Crystal; Symmetry; Functional; Volume-normalised absorption cross-section of a small spherical particle in water over 400–700 nm [μm²/μm³]; Volume-normalised absorption cross-section of a small spherical particle in water over 700–1350 nm [μm²/μm³]
LiRhH3; Pm-3m, No. 221; r2SCAN meta-GGA; 43; 7.0
Ta3Ga2C; P4132, No. 213; r2SCAN meta-GGA; 12; 3.8
Rh2Ga; Pnma, No. 62; r2SCAN meta-GGA; 14; 3.2
FeNiRhGa; F-43m, No. 216; r2SCAN meta-GGA; 12; 8.2
Y2Zn2Se; R-3m, No. 166; r2SCAN meta-GGA; 26; 8.2
AuSn2S; R-3m, No. 166; r2SCAN meta-GGA; 11; 3.9
Nb2Au2Al; Cmmm, No. 65; r2SCAN meta-GGA; 13; 5.2
Hf2MoNi; Fm-3m, No. 225; r2SCAN meta-GGA; 15; 3.6